Simulation summary

[r2SCAN+U] At1 Cs2 Ni1 O6 (space group C2/m, monoclinic): 5p orbital population per Cs atom (occupied states) = 6.0, centroid of the occupied Cs 5p PDOS (E_VBM = 0) = -6.26 eV, 3d orbital population per Ni atom (occupied states) = 8.1, centroid of the occupied Ni 3d PDOS (E_VBM = 0) = -3.21 eV, 6p orbital population per At atom (occupied states) = 1.6, centroid of the occupied At 6p PDOS (E_VBM = 0) = -5.26 eV
[PBEsol+D4] ordered K0.25Rb0.75LiTe (space group Fmm2, orthorhombic): computed electronic band gap = 2.40 eV
[hybrid DFT (HSE06)] C12H12N4O2S (space group P-1, triclinic): computed E_g^dir = 3.00 eV, computed energy gap including spin-orbit interaction = 2.98 eV
[DFT (r2SCAN)] As1 Hf4 Si1 (space group P4/mcc, tetragonal): ⟨q_Bader⟩(Hf) = 0.81 e, ⟨q_Bader⟩(Si) = -1.73 e, ⟨q_Bader⟩(As) = -1.50 e
[r2SCAN+rVV10] Br6 Gd1 K1 Na2 (space group R3, rhombohedral): average Bader volume per K atom = 21.9 Å^3, average Bader volume per Na atom = 9.9 Å^3, average Bader volume per Gd atom = 17.0 Å^3, average Bader volume per Br atom = 43.2 Å^3
[PET-OMAD-S+D3(BJ) (machine-learned potential)] Lu1 O3 Y1 (space group Pnma, orthorhombic), +4.5% biaxial strain in the (001) plane, other dimensions held: elastic strain energy = 48.37 meV/atom, mean in-plane stress σ_∥ (positive = tensile) = 11.77 GPa
[DFT (r2SCAN)] YAgO2 (space group P63/mmc), at 600 K: phonon thermal conductivity in the a direction inside one 100 nm grain = 4.4 W/m-K, b-axis κ_ph within one 100 nm crystallite = 4.4 W/m-K, grain-interior phonon thermal conductivity parallel to c at 100 nm grain size = 7.3 W/m-K
[DFT (r2SCAN)] Ag1 Cu4 Tb1 (space group F-43m, cubic): Tb 5d PDOS at E_F (states/eV/Tb atom) = 1.08, Cu 3d PDOS at E_F (states/eV/Cu atom) = 0.18, Ag 4d PDOS at E_F (states/eV/Ag atom) = 0.026